Calculated properties

LaLu2Cu in P4mm was studied in DFT-PBEsol, where its unit cell volume (4 atoms) equals 101.0 Å³ and its volume per atom equals 25.25 Å³.
Within PET-OMat-S (machine-learned potential), Sc2PN in P4/mmm is found to have a unit cell volume of 61.76 Å³ and a number of formula units Z of 1.
YMnCoGe2 in No. 119 was studied in MACE-MPA-0 (machine-learned potential), where its unit cell volume equals 166.5 Å³, its number of atoms in the cell equals 10 and its volume per atom equals 16.65 Å³.
Within AM05, half-Heusler ZrPdGe in F-43m is found to have a unit cell volume of 225.5 Å³ and a number of formula units Z of 4.
Within DFT (r2SCAN), MgVCrCuZnSn in No. 12 is found to have a unit cell volume of 2307 Å³, a number of atoms in the cell of 144 and a volume per atom of 16.02 Å³.
Fe10Si in No. 12 was studied in DFT-PBEsol, where its unit cell volume equals 237.1 Å³ and its number of atoms in the cell equals 22.
ZnInNO in No. 26 was studied in PBEsol+U+D4, where its unit cell volume (Z = 2) equals 108.0 Å³.
Within hybrid DFT (HSE06), LaTa7O19 in No. 6 is found to have a unit cell volume (Z = 1) of 363.4 Å³.